Calculated properties

## Rb3Sb2Br9 (P-3m1)
HSE06+D3 results
volume of the conventional unit cell (Z = 1): 488.7 Å³

## LiPb3SiSe4Br3 (P-3)
DFT-HSE06 results
volume of the conventional unit cell (24 atoms): 760.3 Å³
volume per atom: 31.68 Å³

## InGa4AsSb4 (Imm2)
DFT-HSE06 results
volume of the conventional unit cell: 575.8 Å³
number of formula units Z: 2

## Pd4InSn2Sb (Pmm2)
DFT-PBEsol results
volume of the conventional unit cell (8 atoms): 148.6 Å³
volume per atom: 18.58 Å³

## PdSe2Br6 (P-1)
HSE06+D3 results
volume of the conventional unit cell (9 atoms): 293.7 Å³
volume per atom: 32.63 Å³

## AlInGa2SbAs3 (Pm)
revPBE+D3(BJ) results
volume of the conventional unit cell: 201.9 Å³
number of formula units Z: 1

## ordered GeS0.5Se0.5 (R-3m)
PET-OMat-S (machine-learned potential) results
volume of the conventional unit cell (hexagonal axes): 257.1 Å³
number of atoms in the cell: 12

## Ga2AlAsSb2 (I-4m2)
PET-MAD-S 1.6 (machine-learned potential) results
volume of the conventional unit cell: 262.1 Å³
number of atoms in the cell: 12

## CaBiSeS (R3m)
DFT-PBEsol results
volume of the conventional unit cell (hexagonal axes, 12 atoms): 306.7 Å³

## La4Zn8In3Ga (Fmm2)
DFT-PBEsol results
volume of the conventional unit cell: 1352 Å³
number of formula units Z: 4

## GaGe2Bi (I-42d)
r2SCAN+rVV10 results
volume of the conventional unit cell (16 atoms): 434.4 Å³

## Zr2CoNiGe2 (P-4m2)
DFT-PBEsol results
volume of the conventional unit cell (6 atoms): 91.90 Å³